At the r²SCAN level, SrRu3C (space group Pm-3m) shows a unit cell volume (Z = 1) of 74.20 Å³. According to HSE06, Ir4P4Se3S (space group R3) has a unit-cell volume (hexagonal axes) of 574.3 Å³ and a number of formula units Z of 3. According to MACE-MPA-0 (machine-learned potential), Mg₂Sc₂Pd₃Pt₉ (space group I4/mmm) has a unit-cell volume (32 atoms) of 510.5 Å³. According to PET-OMAD-S (machine-learned potential), ordered Al₀.₅In₀.₅N (space group Pmc2₁) has a conventional cell volume of 102.2 Å³ and a number of atoms in the cell of 8. At the GGA-PBEsol level, CaMoS₄ (space group I4₁/a) shows a unit cell volume (Z = 4) of 554.8 Å³. According to HSE06, CuNiO2 (space group C2/m) has a unit cell volume (8 atoms) of 76.88 Å³. At the r²SCAN+rVV10 level, Cs₂NiI₄ (space group P4/mmm) shows a unit-cell volume of 339.2 Å³ and a number of formula units Z of 1. According to revTPSS, hexagonal close-packed Al has a unit cell volume (2 atoms) of 32.36 Å³ and a volume per atom of 16.18 Å³. According to r²SCAN, Zr₄Ir₄Sn₃ (space group P-43m) has a volume of the conventional unit cell (Z = 1) of 250.9 Å³. According to r²SCAN, D019 Ti₃Ga (space group P6₃/mmc) has a unit cell volume (8 atoms) of 129.4 Å³. At the GGA-PBEsol level, NbCd₃ (space group Pm-3m) shows a cell volume V (Z = 1) of 75.92 Å³. At the PET-OMat-S (machine-learned potential) level, Ga₂AlSb₃ (space group Cmc2₁) shows a unit cell volume (Z = 4) of 722.5 Å³. At the r²SCAN level, ScVO₄ (space group Cmcm) shows a unit cell volume of 314.3 Å³, a number of atoms in the cell of 24 and a volume per atom of 13.10 Å³. At the r²SCAN level, NbWCP (space group Pmma) shows a cell volume V (Z = 2) of 105.2 Å³. According to r²SCAN, K7GaAs2 (space group C2/m) has a volume of the unit cell (40 atoms) of 2135 Å³ and a volume per atom of 53.37 Å³. According to r²SCAN+rVV10, Ni₄CoAl₅ (space group P4/mmm) has a cell volume (10 atoms) of 115.7 Å³.